DFT results

Formula  Symmetry  Functional  Result  measured
defect chalcopyrite mercury thiogallate  -  r2SCAN shifted to the HSE06 gap  no(589 nm) 2.61; RI at 589 nm (along c) 2.56  refractive index 2.38 (at 10400 nm, in the basal plane, 298 K), refractive index 2.428 (single crystal, at 1150 nm, along c, 293 K)
KCu2H3P2O8F2  C2/m  r2SCAN shifted to the HSE06 gap  RI at 589 nm (along c) 1.56; refractive index along the b axis at 589 nm 1.60; refractive index at 589 nm normal to the bc plane 1.63  -
xilingolite (Pb3Bi2S6)  -  r2SCAN shifted to the HSE06 gap + spin-orbit coupling  refractive index (589 nm, nearly ⊥ ab plane) 4.21; refractive index along the b axis at 589 nm 4.65; index of refraction at 5° to the a-axis for a wavelength of 589 nm 4.62  -
monoclinic TiV2Cl6  C2/m  r2SCAN+U+rVV10 shifted to the HSE06 gap  index of refraction at 27° to the a-axis for a wavelength of 589 nm 1.87; principal refractive index at 589 nm (axis inclined 42° to c) 1.98; refractive index along the b axis at 589 nm 2.02  -
orthorhombic SrAl2S4 (strontium thioaluminate)  Fddd  r2SCAN shifted to the HSE06 gap  na(589 nm) 2.17; refractive index along the b axis at 589 nm 2.15; RI at 589 nm (along c) 2.10  -
Rb2LiUSe4  P2/m  r2SCAN+rVV10 shifted to the HSE06 gap  principal refractive index at 589 nm (axis inclined 45° to c) 2.36; index of refraction at 28° to the a-axis for a wavelength of 589 nm 2.72; refractive index along the b axis at 589 nm 2.81  -
orthorhombic Ga2Al2As2O9  Pbam  r2SCAN shifted to the HSE06 gap  na(589 nm) 1.88; refractive index along the b axis at 589 nm 1.89; RI at 589 nm (along c) 1.90  -
orthorhombic C8H6ClNO2  P212121  r2SCAN+rVV10 shifted to the HSE06 gap  na(589 nm) 1.81; refractive index along the b axis at 589 nm 1.98; RI at 589 nm (along c) 1.83  -
monoclinic Na2Rh2GeS6  C2/m  r2SCAN shifted to the HSE06 gap  refractive index along c* at a wavelength of 589 nm 2.67; refractive index along the b axis at 589 nm 3.35; na(589 nm) 3.40  -
monoclinic CaCoF5  P21/c  r2SCAN+U shifted to the HSE06 gap  principal refractive index at 589 nm (axis inclined 6° to c) 1.51; refractive index at 589 nm for light polarized almost perpendicular to the bc plane 1.55; refractive index along the b axis at 589 nm 1.56  -
tetragonal CaMg14FeO16  P4/mmm  r2SCAN+U shifted to the HSE06 gap  no(589 nm) 1.77; RI at 589 nm (along c) 1.79  -
triclinic AuRu(PO4)2  P-1  r2SCAN shifted to the HSE06 gap  real part of the refractive index at 589 nm with the electric field 43° off the b axis 2.45; index of refraction at 24° to the a-axis for a wavelength of 589 nm 3.22; principal refractive index at 589 nm (axis inclined 14° to c) 4.98  -